Calculated properties

PET-OMat-S (machine-learned potential) predicts that ordered KZnP0.5As0.5 in P-6m2 has an incompressibility of 33 GPa. r2SCAN predicts that Na3AlAs2 in Ibam has a shear modulus of elasticity of 15 GPa and a Young's modulus of 38 GPa. r2SCAN gives RBBF in R-3c a mean Bader effective charge Q_B of Rb of 0.92 e, a mean Bader effective charge Q_B of Be of 1.77 e, a mean Bader effective charge Q_B of B of 2.42 e, a mean Bader effective charge Q_B of O of -1.69 e and a mean Bader effective charge Q_B of F of -0.90 e. r2SCAN+rVV10 predicts that CsAgLaBr5 in C2/c has an atomic volume of 38.3 Å^3/atom. r2SCAN gives La2MgPd3Ge4 in P-4m2 a N(E_F) of 0.39 per eV per atom. r2SCAN+rVV10 gives ordered Ba0.75Sr0.25Te in Cmmm (temperature: 300 K) a median MFP of heat-carrying phonons of 32 nm, a median speed of heat-carrying phonons of 1.6 km/s and a median τ of heat-carrying phonons of 17 ps. r2SCAN gives La3Ga3Ge2 in Cmcm a theoretical band gap E_g of 0.00 eV. r2SCAN with hybrid band edges gives amorphous Hf0.6Ho0.4O1.8 on GaN (remark: a learned potential made the glass; 4f levels left out) a hole barrier height of 1.151 eV.